{"compound": "MoZnO₄", "space_group": "P2/c, monoclinic", "method": "BSE on r²SCAN", "O K-edge linear dichroism [Mb]": 4.16, "BSE depth of the lowest-energy O K-edge XAS peak below the CBM [eV]": 1.5}